DFT results

cubic TaTi3C4 (space group Pm-3m) by DFT (PBEsol) → coefficient of linear expansion at 300 K averaged over the three principal axes 5.466 10⁻⁶/K, average Grüneisen parameter at 300 K 1.659, constant-pressure heat capacity (Cp) at 300 K 141.76 J/(mol K), entropy S at T = 298.15 K 114.16 J/(mol K)
monoclinic Mg3As2 (space group C2/m) by DFT (PBEsol) → coefficient of linear expansion at 300 K averaged over the three principal axes 16.45 10⁻⁶/K, average Grüneisen parameter at 300 K 1.522, constant-pressure heat capacity (Cp) at 300 K 118.40 J/(mol K), entropy S at T = 298.15 K 159.20 J/(mol K)